DFT results

YCo4Si2 [P42/mnm], double counting: fixed, bands: r2scan, kelvin: 600 | r2SCAN+DMFT at 600 K with a fixed double counting, paramagnetic | paramagnetic DMFT band gap 0.0 eV | mass enhancement m*/m from DFT+DMFT 1.40 | linear specific-heat coefficient γ (DMFT, per f.u.) 19.6 mJ/(mol K²) | largest screened local moment along one axis from paramagnetic DMFT 0.20 Bohr magnetons | largest single-axis instantaneous local moment from dynamical mean-field theory 1.42 Bohr magnetons
Ti4CoSb2 [I4/mcm] | r2SCAN+DMFT at 600 K with a fixed double counting, paramagnetic | paramagnetic DMFT band gap 0.0 eV | mass enhancement m*/m from DFT+DMFT 1.26 | linear specific-heat coefficient γ (DMFT, per f.u.) 9.3 mJ/(mol K²) | largest single-axis instantaneous local moment from dynamical mean-field theory 1.62 Bohr magnetons | largest screened local moment along one axis from paramagnetic DMFT 0.19 Bohr magnetons
Nb7Mn4Pd2 [C2/m], u: 5.3, double counting: fixed, bands: r2scan, kelvin: 600 | r2SCAN+DMFT at 600 K with U = 5.3 eV and a fixed double counting, paramagnetic | paramagnetic DMFT band gap 0.0 eV | largest screened local moment along one axis from paramagnetic DMFT 1.40 Bohr magnetons | largest single-axis instantaneous local moment from dynamical mean-field theory 2.43 Bohr magnetons
Ca3Ti2VN6 [P-3m1], double counting: fixed, bands: pbesol, kelvin: 600 | PBEsol+DMFT at 600 K with a fixed double counting, paramagnetic | paramagnetic DMFT band gap 0.0 eV | mass enhancement m*/m from DFT+DMFT 1.60 | linear specific-heat coefficient γ (DMFT, per f.u.) 18.9 mJ/(mol K²) | largest screened local moment along one axis from paramagnetic DMFT 0.58 Bohr magnetons | largest single-axis instantaneous local moment from dynamical mean-field theory 1.72 Bohr magnetons
NbS [P-6m2] | PBEsol+DMFT at 600 K with a fixed double counting, paramagnetic | paramagnetic DMFT band gap 0.0 eV | mass enhancement m*/m from DFT+DMFT 1.11 | linear specific-heat coefficient γ (DMFT, per f.u.) 3.7 mJ/(mol K²) | largest single-axis instantaneous local moment from dynamical mean-field theory 1.72 Bohr magnetons | largest screened local moment along one axis from paramagnetic DMFT 0.14 Bohr magnetons
VCrCo2Si2 [P-62m] | r2SCAN+DMFT at 600 K with a fixed double counting, paramagnetic | paramagnetic DMFT band gap 0.0 eV
Fe5Co2Al7 [P2/m], double counting: fixed, bands: r2scan, kelvin: 600 | r2SCAN+DMFT at 600 K with a fixed double counting, paramagnetic | paramagnetic DMFT band gap 0.0 eV | largest screened local moment along one axis from paramagnetic DMFT 0.80 Bohr magnetons | largest single-axis instantaneous local moment from dynamical mean-field theory 1.76 Bohr magnetons
Pd8InBi2 [Immm] | PBEsol+DMFT at 600 K with a fixed double counting, paramagnetic | paramagnetic DMFT band gap 0.0 eV | mass enhancement m*/m from DFT+DMFT 1.00 | linear specific-heat coefficient γ (DMFT, per f.u.) 8.7 mJ/(mol K²) | largest single-axis instantaneous local moment from dynamical mean-field theory 0.67 Bohr magnetons | largest screened local moment along one axis from paramagnetic DMFT 0.00 Bohr magnetons